- demicheleite-(Cl) (bismuth sulfochloride) [Pnma, #62]: r²SCAN unit-cell volume (Z = 4) 324.1 Å³
- NiCo4 [I4/mmm, #139]: SevenNet-l3i5 (machine-learned potential) unit-cell volume (Z = 2) 107.7 Å³
- Sn2HfTiO6 [Amm2, #38]: GGA-PBEsol unit-cell volume (20 atoms) 265.9 Å³
- Ti2IrSi2 [P4/mbm, #127]: SevenNet-0 (machine-learned potential) unit-cell volume 147.7 Å³, number of formula units Z 2
- CsRbInBiI6 [F-43m]: r2SCAN-L unit-cell volume 1983 Å³, number of atoms in the cell 40, volume per atom 49.58 Å³
- FeIr3 [P4/mmm, #123]: r²SCAN unit-cell volume 55.13 Å³, number of atoms in the cell 4
- SrPbAsI [Pmm2, #25]: GGA-PBEsol unit-cell volume (Z = 1) 178.7 Å³
- In3PAs2 [P-3m1]: PBEsol+D3 unit-cell volume (Z = 1) 127.7 Å³
- LiC2S2 [C2/m]: MS0 unit-cell volume (Z = 4) 372.4 Å³
- Tb4GaSbS9 [Aea2, #41]: GGA-PBE unit-cell volume (Z = 8) 2692 Å³, volume per atom 22.43 Å³
- SrNiCu [P-3m1]: GGA-PBEsol unit-cell volume (6 atoms) 135.0 Å³, volume per atom 22.50 Å³
- Cs3AuSe [P63/mmc, #194]: PET-OMAD-S (machine-learned potential) unit-cell volume 526.9 Å³, number of formula units Z 2
- LiAgGaF6 [C2/c]: r²SCAN unit-cell volume 421.9 Å³, number of formula units Z 4
- Sc4SiGe3 [Cm, #8]: r²SCAN unit-cell volume (16 atoms) 300.8 Å³
- TiAg5 [P-62m, #189]: r²SCAN unit-cell volume (6 atoms) 102.1 Å³
- zinc-blende gallium antimonide: TPSS unit-cell volume 235.1 Å³, number of formula units Z 4, volume per atom 29.38 Å³
- SnGaF5 [C2/c]: SOGGA unit-cell volume (28 atoms) 410.6 Å³
- RbLuF4 [R-3m, #166]: PET-MAD-S 1.6 (machine-learned potential) unit-cell volume (hexagonal axes, Z = 3) 293.7 Å³, volume per atom 16.31 Å³
- SnTe3 [P4/mmm, #123]: SCAN+rVV10 unit-cell volume (4 atoms) 125.2 Å³
- Ca2SnTe3 [P-3m1, #164]: HSE unit-cell volume 196.1 Å³, number of atoms in the cell 6
- CrPdAu2 [Fm-3m, #225]: r²SCAN unit-cell volume 264.5 Å³, number of atoms in the cell 16, volume per atom 16.53 Å³
- MnTa3O6 [Immm, #71]: r²SCAN unit-cell volume 466.0 Å³, number of formula units Z 4, volume per atom 11.65 Å³
- Lu2CuO4 [I4/mmm, #139]: r²SCAN unit-cell volume (Z = 2) 165.2 Å³
- Pt2Pd2Co3Ni [C2/m, #12]: PET-OMat-S (machine-learned potential) unit-cell volume (16 atoms) 213.0 Å³, volume per atom 13.31 Å³